DFT results

compound, space group, theory, remark, result
CuSc3O6, P-1, r2SCAN meta-GGA, -, unit cell volume 108.0 Å³; number of formula units Z 1
tetragonal La6Mg2CoNi, I4/m, r2SCAN meta-GGA, -, cell volume V 644.4 Å³; number of atoms in the cell 20; volume per atom 32.22 Å³
cubic LiAgZn2, Fm-3m, DFT (PBEsol), -, volume of the unit cell 230.7 Å³; number of atoms in the cell 16
orthorhombic MoPtNiAl3, Amm2, r2SCAN meta-GGA, -, unit cell volume 165.7 Å³; number of formula units Z 2
tetragonal Ta4Nb5W, P4/mmm, r2SCAN meta-GGA, -, conventional cell volume 177.9 Å³; number of atoms in the cell 10; volume per atom 17.79 Å³
2H-WSSe, P63mc, PBE+D3(BJ), -, unit cell volume 111.1 Å³; number of formula units Z 2
trigonal PtNiTe2, P-3m1, DFT (PBE), -, cell volume V (4 atoms) 81.35 Å³
hexagonal Al3Sn, P63/mmc, DFT-LDA, -, volume of the unit cell 149.8 Å³; number of formula units Z 2
monoclinic LiH3S2, C2/m, HSE06+D3, -, volume of the unit cell (Z = 4) 394.9 Å³
monoclinic Sr3CaCd4O8, Pm, r2SCAN meta-GGA, -, cell volume V 238.3 Å³; number of formula units Z 1
monoclinic NbMoAs2, P21/m, PET-MAD-S 1.6 (machine-learned potential), -, unit cell volume (Z = 2) 137.3 Å³
cubic NiTa2, Fm-3m, SevenNet-0 (machine-learned potential), -, cell volume 208.2 Å³; number of formula units Z 4
NaLaTi2O6, Pmc21, r2SCAN meta-GGA, -, volume of the conventional unit cell (Z = 2) 232.2 Å³
Ta2Se5, C2/m, RPBE, doubtful: it relaxed to a cell whose proportions differ from the given one's by over 8%, volume of the conventional unit cell 527.3 Å³; number of formula units Z 2
trigonal SnCSi2O8, P3m1, MACE-MPA-0+D3(BJ) (machine-learned potential), -, conventional cell volume (Z = 1) 211.3 Å³; volume per atom 17.61 Å³
zinc-blende HgSe, -, RPBE, -, volume of the conventional unit cell (Z = 4) 256.5 Å³